Ni$_{2}$YC$_{2}$ [P4/nmm] by DFT (r2SCAN) → volume of the unit cell (10 atoms) 118.2 Å³
W5Al8 [I4/m] by DFT (r2SCAN) → unit cell volume (Z = 2) 398.8 Å³
AgCaGe [P$\bar{6}$2m] by vdW-DF-C09 → cell volume (9 atoms) 187.7 Å³
SnHgSe [P3m1] by DFT (r2SCAN) → unit cell volume (3 atoms) 87.39 Å³, volume per atom 29.13 Å³
Au3In [Pm-3m] by DFT (PBEsol) → unit cell volume 71.72 Å³, number of atoms in the cell 4, volume per atom 17.93 Å³
Hf$_{2}$PbBaO$_{6}$ [P4/mmm] by DFT (PBE) → cell volume (10 atoms) 145.0 Å³, volume per atom 14.50 Å³
PdCd [Pm$\bar{3}$m] by DFT (LDA) → conventional cell volume (2 atoms) 32.02 Å³
Cu2B2O3I2 [C2] by DFT (r2SCAN) → conventional cell volume 339.1 Å³, number of atoms in the cell 18